Calculated properties

Ti₂Pd₅Pt in Pbam, #55 | r2SCAN | convex hull distance ΔE_hull: 11 meV per atom | cohesive energy of the solid: 5.15 eV/atom | electronic density of states at the Fermi level N(EF): 0.29 per eV per atom | band-structure Sommerfeld coefficient γ_band: 5.36 mJ/(mol K²) | mass density: 11.54 g cm⁻³ | DFT+SOC formation energy: -0.702 eV/atom
La₃AgO₅ in P2₁/m, #11 | PET-MAD, harmonic, at constant volume, on a structure that the potential relaxed and DFT didn't | MLIP harmonic CV(298 K): 194.4 J/(mol K)
NbGeO₄ in Cmmm, #65, +2% biaxial strain in the (001) plane, other dimensions held | PBEsol+DMFT | Sommerfeld constant: 5.184 mJ/(mol K²)
ordered AgIn₀.₅Al₀.₅Se₂ in I-4, #82 | a learned potential, harmonic, on a structure that the potential relaxed and DFT didn't | ω_upper/ω_lower of the lowest phonon gap (MLIP, 1 if none): 1.11 | zero-point energy from a machine-learned potential: 28.4 meV per atom | vibrational entropy at 298 K by a learned potential: 160.0 J/(mol K)